| Formula | Space group | Case | Theory | Total magnetic moment per atom [μ_B/atom] | lab value |
|---|---|---|---|---|---|
| GeIr2O6 | P-42_1m, No. 113 | - | DFT-r2SCAN | 0.00 | - |
| NpSn2Cl8 | C2/m, No. 12 | - | r2SCAN+rVV10 | 0.27 | - |
| dicobalt silicide | Fm-3m, No. 225 | - | r2SCAN+SOC | 0.30 | - |
| Bi2CrAlO6 | R3, No. 146 | - | DFT-r2SCAN | 0.30 | - |
| BaCuAs2O7 | P2_1/c, No. 14 | - | r2SCAN+U | 0.00 | - |
| EuGeBr4 | C2, No. 5 | - | r2SCAN+rVV10 | 1.17 | - |
| Pt2RhO6 | C2/m, No. 12 | - | r2SCAN+rVV10 | 0.00 | - |
| Pt3Ni2Au | P4/mmm, No. 123 | - | PBEsol+SOC | 0.30 | - |
| AcCuSb2 | I4/mmm, No. 139 | - | r2SCAN+rVV10 | 0.00 | - |
| BiPdTeO6 | P-31c, No. 163 | - | DFT-r2SCAN | 0.00 | - |
| dicalcium uranate | P2_1/c, No. 14 | - | DFT-r2SCAN | 0.00 | - |
| Al3BC3 | P63/mmc | - | DFT-r2SCAN | 0.00 | - |
| CoMn | Pm-3m, No. 221 | - | DFT-PBEsol | 2.00 | - |
| URhIn | P-62m, No. 189 | +1% biaxial strain in the (0001) plane | DFT-HSE06 | 0.79 | - |
| FrVP2S7 | C2 | - | r2SCAN+rVV10 | 0.00 | - |
| NaCaMgSbSe | P3m1, No. 156 | - | DFT-r2SCAN | 0.00 | - |
| Sr2CoOsO6 | I4/m, No. 87 | - | AM05 | 0.43 | - |
| FeV(PO4)2 | P2_1/m, No. 11 | - | r2SCAN+U | 0.00 | - |
| MnCr2Ti3(PO4)6 | P1, No. 1 | - | r2SCAN+U | 0.00 | - |
| Na5FeF8 | Cmmm, No. 65 | - | r2SCAN+U | 0.36 | - |
| FeIr2Rh | I-4m2, No. 119 | at 6 GPa | DFT-PBEsol | 0.63 | - |
| Hg2In2PaI6 | C2/m, No. 12 | - | r2SCAN+rVV10 | 0.00 | - |
| Co3Ni | C2/m | - | DFT-r2SCAN | 1.55 | - |
| Na2CeUCl8 | P2/m, No. 10 | - | r2SCAN+U | 0.33 | - |
| ordered W0.5Mo1.5N3 | P2_1/m, No. 11 | - | DFT-r2SCAN | 0.00 | - |
| CdCr2SnO6 | R3, No. 146 | - | r2SCAN+U | 0.00 | - |
| AmPN3 | C222_1, No. 20 | - | DFT-r2SCAN | 1.00 | - |
| NiPt | P2, No. 3 | - | DFT-r2SCAN | 0.60 | NiPt (disordered, Fm-3m): saturation moment per atom 0.25 μB (disordered, vibrating sample magnetometer) |
| YPt3Ge | P4mm | - | DFT-r2SCAN | 0.00 | - |
| Ag3GeF9 | C2/c | - | DFT-r2SCAN | 0.00 | - |
| EuIrIn4 | Cmcm, No. 63 | - | DFT-r2SCAN | 0.00 | - |
| montroydite (HgO) | Pnma | - | rev-vdW-DF2 | 0.00 | - |